DFT results

| Formula | Symmetry | System | Method | Remark | Result |
|---|---|---|---|---|---|
| MnCrF7 | C2 | - | r2SCAN+U+rVV10 | - | magnetization M 0.00 μB/atom |
| hexagonal Hf1 O9 Si3 Sr1 | P-6c2 | V_O, site 6k at 0.42 0.29 0.25 | r2SCAN with HSE06 band edges | further charges may be stable | E_ZPL (electron capture, initial charge +2) 3.50 eV; d_FC (electron capture, initial charge state +2) 2.25 eV; mean energy of the phonons coupled to electron capture by a center of charge +2 43 meV; lower-bound estimate of the Huang–Rhys parameter S for electron trapping in charge state +2 52.4; classical electron capture barrier for charge state +2 0.17 eV; peak photon energy emitted if electron capture by the +2 charge state is radiative 1.25 eV |